PtSeS (P2$_1$/m) by r2SCAN+rVV10 → rms vibrational amplitude of platinum along a single axis at T = 298 K 0.078 Å, rms vibrational amplitude of selenium along a single axis at T = 298 K 0.085 Å, rms vibrational amplitude of sulfur along a single axis at T = 298 K 0.087 Å